Computed values

Crystal  Symmetry  Functional  Theoretical band-gap energy [eV]
U2PaNa3S6  C2/m, monoclinic  DFT-HSE06  0.00